Computed values

Calculations on Nb2NiSi2 (Immm, #71) with DFT (r2SCAN) yield a unit cell volume (10 atoms) of 141.3 Å³.
With DFT-PBE, we obtain for β-tin Si (I41/amd) a unit cell volume of 61.70 Å³, a number of atoms in the cell of 4 and a volume per atom of 15.43 Å³.
Calculations on ordered Ba0.5Ca0.5ZrO3 (Pm, #6) with DFT (LDA) yield a unit cell volume (10 atoms) of 141.1 Å³ and a volume per atom of 14.11 Å³.
With r²SCAN+SOC, we obtain for Cu7Pb (Fm-3m) a unit cell volume of 423.1 Å³ and a number of formula units Z of 4.